TiNbN2 in #123 | MACE-MPA-0 (machine-learned potential) | volume of the unit cell (4 atoms): 41.12 Å³
Ga3Ir2Sr in #63 | DFT-r2SCAN | volume of the unit cell: 450.5 Å³ | number of atoms in the cell: 24
Mo2TiCN2 in #156 | DFT-PBEsol | volume of the unit cell: 59.35 Å³ | number of atoms in the cell: 6 | volume per atom: 9.892 Å³
hexagonal FeSe in P63/mmc | DFT-PBE | volume of the unit cell: 63.67 Å³ | number of atoms in the cell: 4
Zr3Li2NaSe4S2 in #70 | DFT-r2SCAN | volume of the unit cell (Z = 8): 1878 Å³ | volume per atom: 19.56 Å³
Na2K8S5 in #87 | DFT-r2SCAN | volume of the unit cell: 947.1 Å³ | number of formula units Z: 2 | volume per atom: 31.57 Å³
CuNi8Y3 in #160 | DFT-r2SCAN | volume of the unit cell (hexagonal axes, Z = 3): 509.8 Å³ | volume per atom: 14.16 Å³
SnMoSe4 in #187 | vdW-DF-cx | volume of the unit cell: 136.4 Å³ | number of formula units Z: 1 | volume per atom: 22.73 Å³
Ge2NiH6 in #164 | rVV10 | volume of the unit cell: 90.81 Å³ | number of formula units Z: 1
SnSiO3 in #160 | BLYP+D3(BJ) (remark: doubtful) | volume of the unit cell (hexagonal axes): 154.2 Å³ | number of formula units Z: 3 | volume per atom: 10.28 Å³
HfSb2 in C2/m | r²SCAN+rVV10 | volume of the unit cell: 1165 Å³ | number of formula units Z: 16
ordered Ge0.5Si2.5C in #160 | HSE12s | volume of the unit cell (hexagonal axes): 357.6 Å³ | number of atoms in the cell: 24
SnPdF6 in #148 | DFT-r2SCAN (remark: doubtful: two programs disagree under PBEsol) | volume of the unit cell (hexagonal axes, 24 atoms): 351.1 Å³
zincblende SnC in #216 | GAM | volume of the unit cell: 132.7 Å³ | number of atoms in the cell: 8
Zr2WHfSi4 in #6 | DFT-PBEsol | volume of the unit cell (8 atoms): 129.5 Å³
ZrTi2 in P6/mmm | PET-OMat-S (machine-learned potential) | volume of the unit cell (3 atoms): 58.08 Å³
AlIn4As5 in #160 | MACE-MPA-0 (machine-learned potential) | volume of the unit cell (hexagonal axes): 850.1 Å³ | number of formula units Z: 3 | volume per atom: 28.34 Å³
Sr3Pd2Sn7 in Cmmm | DFT-r2SCAN | volume of the unit cell: 649.9 Å³ | number of atoms in the cell: 24
NbRbKBr2I4 in #5 | DFT-PBEsol | volume of the unit cell (18 atoms): 650.5 Å³
MoZr2 in #63 | DFT-r2SCAN | volume of the unit cell (Z = 4): 244.2 Å³
AgNiGaF6 in P-31c | r²SCAN+U | volume of the unit cell (Z = 2): 243.0 Å³
GaTa2C MAX phase in #194 | HISS+SOC | volume of the unit cell: 111.9 Å³ | number of formula units Z: 2
VW in Fd-3m | OFR2 | volume of the unit cell (16 atoms): 230.9 Å³
PtPdTa6 in #200 | EAM (force field) | volume of the unit cell: 145.9 Å³ | number of formula units Z: 1
Hg2Mg2STe3 in #25 | PBEsol0+SOC | volume of the unit cell: 244.0 Å³ | number of formula units Z: 1
Ti2MgB6 in #191 | GAM | volume of the unit cell (Z = 1): 74.38 Å³ | volume per atom: 8.264 Å³
Sb2O3 in Imm2 | DFT-PBE | volume of the unit cell: 484.2 Å³ | number of formula units Z: 4 | volume per atom: 24.21 Å³
Ag4TiS4 in I-42m | PET-OMat-S (machine-learned potential) | volume of the unit cell (18 atoms): 405.7 Å³ | volume per atom: 22.54 Å³
B2 AlNi | vdW-DF | volume of the unit cell (2 atoms): 25.32 Å³
ordered Hf0.2Zr0.6Ti0.2N in #44 | DFT-PBEsol | volume of the unit cell (20 atoms): 225.3 Å³ | volume per atom: 11.26 Å³
Nb3NdO9 in #33 | DFT-r2SCAN | volume of the unit cell (Z = 4): 624.5 Å³ | volume per atom: 12.01 Å³
Ru4LaSb12 in #204 | r²SCAN+D3 | volume of the unit cell: 800.7 Å³ | number of formula units Z: 2